Computed values

With PET-OMat-S (machine-learned potential), we obtain for KMnH3 [Pm-3m] a cell volume V (5 atoms) of 59.85 Å³ and a volume per atom of 11.97 Å³.
With PET-OMAD-S (machine-learned potential), we obtain for WTa [Cmme] a unit-cell volume (Z = 4) of 132.8 Å³ and a volume per atom of 16.60 Å³.
With DFT (r2SCAN), we obtain for (NH4)4KMgZn6In2F21 [P1] a volume of the conventional unit cell of 478.4 Å³ and a number of formula units Z of 1.
With DFT (PBEsol), we obtain for LiLa2AgO2Se2 [P-4m2] a volume of the unit cell (8 atoms) of 150.3 Å³.
Calculations on V2O(PO4)2F2 [I4mm] with r²SCAN+U yield a unit cell volume of 427.5 Å³ and a number of atoms in the cell of 30.
With DFT (PBEsol), we obtain for Y3Au5 [P-62m] a unit cell volume (8 atoms) of 171.5 Å³.
With DFT (r2SCAN), we obtain for Sr2Mg(BO3)2 [C2/m] a unit-cell volume of 248.8 Å³ and a number of atoms in the cell of 22.
With PET-OMAD-S (machine-learned potential), we obtain for Ni2B [I4/mcm] a unit cell volume of 101.9 Å³, a number of formula units Z of 4 and a volume per atom of 8.488 Å³.
Calculations on BaIn3Bi2 [C2/m] with r²SCAN+rVV10 yield a unit cell volume (Z = 4) of 774.2 Å³.
Calculations on CdHg3STe3 [Amm2] with r²SCAN+D4 yield a unit cell volume of 519.3 Å³ and a number of atoms in the cell of 16.
With DFT-LDA, we obtain for ZnPdCu2 [P4/mmm] a unit-cell volume (4 atoms) of 48.90 Å³.
Calculations on TaW3 [Cmmm] with DFT-LDA yield a unit-cell volume of 125.7 Å³, a number of formula units Z of 2 and a volume per atom of 15.71 Å³.
With PET-OMat-S+D3(BJ) (machine-learned potential), we obtain for C2H16Ga9N [P21] a volume of the unit cell (56 atoms) of 781.3 Å³ and a volume per atom of 13.95 Å³.
Calculations on Sr2TiZrO6 [P4/mmm] with DFT (PBE) yield a conventional cell volume (10 atoms) of 134.6 Å³.
Calculations on θ-Al2O3 [C2/m] with PET-OMAD-S (machine-learned potential) yield a unit cell volume (Z = 4) of 188.7 Å³.
With DFT (PBEsol), we obtain for In2Al2AsSb3 [Fmm2] a unit cell volume of 963.2 Å³ and a number of formula units Z of 4.